PBE predicts that tetragonal Ho₇Co₄InGe₁₂ [P4/m] has a conventional cell volume of 449.3 Å³ and a number of formula units Z of 1.